Computed values

LiCl₂F₈ (space group C2/c) | r2SCAN+rVV10 | electrons per atom (filled shells, Cl 3p): 3.2 | band centre from the Fermi level (filled shells, Cl 3p): -5.69 eV | electrons per atom (filled shells, F 2p): 5.3 | band centre from the Fermi level (filled shells, F 2p): -3.14 eV
Zr₂Ag₃In₃ (space group Pmmm) | DFT-r2SCAN | electrons per atom (filled shells, Zr 4d): 3.2 | band centre from the Fermi level (filled shells, Zr 4d): -1.56 eV | electrons per atom (filled shells, Ag 4d): 9.8 | band centre from the Fermi level (filled shells, Ag 4d): -4.76 eV | electrons per atom (filled shells, In 5s): 1.2 | band centre from the Fermi level (filled shells, In 5s): -5.63 eV
VMnFe₆ (space group Pm-3) | DFT-r2SCAN | electrons per atom (filled shells, V 3d): 4.0 | band centre from the Fermi level (filled shells, V 3d): -2.15 eV | electrons per atom (filled shells, Mn 3d): 5.7 | band centre from the Fermi level (filled shells, Mn 3d): -3.24 eV | electrons per atom (filled shells, Fe 3d): 6.7 | band centre from the Fermi level (filled shells, Fe 3d): -2.87 eV
LaAu₃(CN)₆·3H₂O (space group P6₃/mcm) | r2SCAN+rVV10 | electrons per atom (filled shells, La 5d): 1.2 | band centre from the valence band top (filled shells, La 5d): -5.23 eV | electrons per atom (filled shells, La 4f): 0.2 | band centre from the valence band top (filled shells, La 4f): -4.39 eV | electrons per atom (filled shells, Au 5d): 9.5 | band centre from the valence band top (filled shells, Au 5d): -3.28 eV